Calculated properties

With DFT-r2SCAN, we obtain for Cs2AgZnF6 (cesium silver zinc fluoride) (space group P42/mnm, No. 136) an atomic volume of 16.6 Å3/atom.
Calculations on RbScF4 (rubidium scandium fluoride) (space group P4/mmm, No. 123) with r²SCAN+rVV10 yield an atomic volume of 17.7 Å3/atom.
With DFT-PBE, we obtain for intermetallic CsRh2Pb2 (space group I4/mmm, No. 139) an atomic volume of 30.0 Å3/atom.
With r²SCAN+rVV10, we obtain for Sb2Sn2Te5 (space group P-3m1, No. 164) an atomic volume of 32.3 Å3/atom.
Calculations on BaBiVO6 (barium bismuth vanadium oxide) (space group P3, No. 143) with r²SCAN+U yield an atomic volume of 15.7 Å3/atom.
Calculations on intermetallic Mg2Pd5CdPb2 (space group R3m, No. 160) with DFT-r2SCAN yield an atomic volume of 17.6 Å3/atom.
Calculations on Ti4Co4Si7 (titanium cobalt silicide) (space group I4/mmm, No. 139) with DFT-r2SCAN yield an atomic volume of 12.6 Å3/atom.
With DFT-r2SCAN, we obtain for Ruddlesden–Popper O10Sr4Ti3 an atomic volume of 12.6 Å3/atom.